r2SCAN run on Ag4Au8In in Pmm2 finished: unscreened intraband plasma energy = 6.63 eV, minimum unscreened plasma energy over polarizations = 5.62 eV, −Re(ε)/Im(ε) at a wavelength of 633 nm = 2.9, αs (opaque sample) = 20 %, visible transmittance T_vis at a film thickness of 10 nm = 49 %, spectral width of the indefinite-permittivity range = 0.00 eV
r2SCAN run on LiInW2O8 (lithium indium double tungstate) in C2/c, 300 K finished: median phonon group velocity (heat-carrying modes, minimum-κ direction) = 1.7 km s⁻¹, median relaxation time τ of the heat carriers in the most thermally resistive direction = 12 ps
B1WC run on Ge2BiNbO6 in R3, on the lattice of Sn2BiNbO6 finished: computed Eg (direct) = 3.386 eV
HSE06 run on GaV3O8 in Cm, (010) surface, ending in GaV3O8 over GaV3O8, from the bulk band edges finished: surface ionization potential (IP) = 6.49 eV
PBEsol run on As2O6Pb in P-31m finished: average volume per atom = 12.8 Å3/atom
r2SCAN run on S2ScTl in P6_3/mmc (remark: without LO-TO splitting) finished: highest-frequency Γ mode without LO–TO splitting = 367 cm⁻¹
r2SCAN run on Ca3SiO in Pnma, self-trapped hole (remark: no self-trapped carrier was found) finished: self-trapping energy = 0.00 eV
r2SCAN run on CaV2Ir2 in I4/mmm finished: total magnetic moment per atom = 0.00 μB per atom
HSE06 run on KNdP4O12 (potassium neodymium tetraphosphate) in C2/c (remark: 4f levels left out) finished: computed minimum direct energy gap = 7.43 eV
PBEsol run on Ca2SiS4 (calcium thiosilicate) in Fddd, (001) face, 11.2 Å slab finished: CBM depth below vacuum = 3.44 eV
r2SCAN run on Co3Pt5 in P4/mmm finished: αa (300 K) = 10.5 ppm/°C, αb (300 K) = 10.5 ppm/°C, coefficient of thermal expansion (CTE) in the c direction at 300 K = 11.8 ppm/°C
r2SCAN run on N3PZr in C2/c, 600 K finished: 50% quantile of the κL-weighted phonon frequency distribution for a 100 nm grain size = 122 cm⁻¹, 90% quantile of the κL-weighted phonon frequency distribution for a 100 nm grain size = 583 cm⁻¹
r²SCAN+rVV10 run on P6/mmm HfB2(11-20) on I4/mmm HfH2(101) finished: interface separation energy = 4.33 J/m2, shortest film–substrate distance = 1.99 Å, contact potential difference Φ(HfB2) − Φ(HfH2) = 0.79 eV
HSE06 run on C17H13NO4 in P2_1 finished: computed minimum direct energy gap = 3.59 eV, computed Eg (with SOC) = 3.54 eV
r2SCAN run on N3PZn2 in Cmc2_1 (remark: signs depend on the cell's orientation) finished: second-order non-linear optical coefficient d32 = -4.01 pm/V, second-order non-linear optical coefficient d31 = -2.92 pm/V, second-order non-linear optical coefficient d33 = 2.74 pm/V
r2SCAN run on CaNiSi in P2_1/c finished: interband part of Im ε(ω) at a photon energy of 0.5 eV = 32, interband part of Im ε(ω) at a photon energy of 0.75 eV = 39, interband part of Im ε(ω) at a photon energy of 1 eV = 39, interband part of Im ε(ω) at a photon energy of 1.25 eV = 28, interband part of Im ε(ω) at a photon energy of 1.5 eV = 23, interband part of Im ε(ω) at a photon energy of 2 eV = 17